Sb2CrO2S3 (space group I4/mmm); DFT-PBEsol; unit-cell volume 249.2 Å³; number of formula units Z 2
AgAl3 (space group P6_3/mmc); rSCAN; unit-cell volume (8 atoms) 143.6 Å³
MgCuO2 (space group Amm2); PBE+D3(BJ); unit-cell volume (Z = 2) 81.15 Å³; volume per atom 10.14 Å³
K3PbF7 (space group Cm); DFT (r2SCAN); unit-cell volume (Z = 2) 390.5 Å³
CdI2-type silicon disulfide (space group P-3m1); r²SCAN+D4; unit-cell volume (Z = 1) 54.78 Å³
GaInN2 (space group P-4m2); DFT (LDA); unit-cell volume 52.54 Å³; number of formula units Z 1; volume per atom 13.14 Å³
Pu (space group P21/m); OFR2 (remark: doubtful); unit-cell volume (16 atoms) 275.4 Å³; volume per atom 17.21 Å³
CaZn3S4 (space group P-43m); r²SCANh; unit-cell volume (Z = 1) 177.0 Å³; volume per atom 22.12 Å³
In3Sb2As (space group I-4m2); MACE-MPA-0 (machine-learned potential); unit-cell volume (Z = 2) 407.0 Å³; volume per atom 33.92 Å³
Sc3Pb (space group I4/mmm); DFT (r2SCAN); unit-cell volume 189.0 Å³; number of formula units Z 2
Cd4As2Br3 (space group Pa-3); SCAN; unit-cell volume 2047 Å³; number of formula units Z 8
YSc2In3S6 (space group C2/m); DFT-PBEsol; unit-cell volume (Z = 2) 540.7 Å³
BiBa2NbO6 (space group P4/mmm); DFT-PBE; unit-cell volume 161.7 Å³; number of atoms in the cell 10; volume per atom 16.17 Å³
HfZr2 (space group P6/mmm); DFT-PBEsol; unit-cell volume (Z = 1) 65.49 Å³; volume per atom 21.83 Å³
Ni9Ge (space group P4/mmm); DFT (r2SCAN); unit-cell volume 214.8 Å³; number of formula units Z 2; volume per atom 10.74 Å³
Zn3Hg3Se2S4 (space group Cm); Stillinger-Weber (force field); unit-cell volume 563.7 Å³; number of formula units Z 2; volume per atom 23.49 Å³